At the r2SCAN meta-GGA level, tetragonal Sn2ZnBeAs4 [I-42m] shows an elastic tensor component C11 of 106 GPa, an elastic tensor component C12 of 46.4 GPa, an elastic tensor component C13 of 47.6 GPa, an elastic tensor component C33 of 100 GPa, an elastic tensor component C44 of 51.9 GPa and an elastic tensor component C66 of 51.4 GPa.
At the r2SCAN meta-GGA level, LaCo5Zn7 [Imm2] shows a magnetic moment on the lanthanum atom of -0.09 μB.
According to r2SCAN+rVV10, rhombohedral ordered Na0.75Li0.25TlBr2 [R-3m] has a mean net atomic charge of Na from Bader analysis of 0.87 e, a mean net atomic charge of Li from Bader analysis of 0.92 e, a mean net atomic charge of Tl from Bader analysis of 0.66 e and a mean net atomic charge of Br from Bader analysis of -0.77 e.
At the r2SCAN meta-GGA level, tetragonal TiAgLaO4 [P4/nmm] shows a ΔE(VB1–VB2) of 0.00 eV.